| compound | system | theory | remark | interlayer binding energy of the bilayer [J m-2] |
|---|---|---|---|---|
| PtSSe | sheet, bilayer, 180° twist, Se on top of Se | PBE+D3(BJ) | - | 0.510 |
| PtSe2 | sheet, double layer, interlayer rotation 180°, Se over a subsurface Se site | PBE+D3(BJ) | - | 0.514 |
| MoSe2 | sheet, bilayer, 180° twist, Se on top of Se | SevenNet-l3i5+D3(BJ) (machine-learned potential) | - | 0.426 |
| MoTe2 | sheet, two layers, turned 180°, Te over Mo | rev-vdW-DF2 | doubtful | 0.377 |
| InGaSSe | sheet, two layers, parallel, Se over a hollow | CHGNet 0.3.0+D3(BJ) (machine-learned potential) | - | 0.415 |
| SbGaSe2S | sheet, bilayer, 0° twist, Se atop Se | PBE+D3 | doubtful: it includes the strain energy of another functional's geometry | 0.301 |